DFT results

- LiThIrSn in #216: r2SCAN V/N 22 Å³/atom
- EuB2OF6 in P1: r²SCAN+rVV10 V/N 11 Å³/atom
- Ga2AsN in #115: PET-OMAD-S (machine-learned potential) V/N 16 Å³/atom
- TiVNi2Si2 in #11, spin-restricted: r2SCAN V/N 12 Å³/atom